First-principles data

crystal & symmetry & case & theory & energy margin of the topological classification (G0W0) [eV] \\
\hline
Ru$_{2}$BeGe & P4/mmm, tetragonal & start: HSE06 & G₀W₀@HSE06 with spin-orbit coupling & 0.06 \\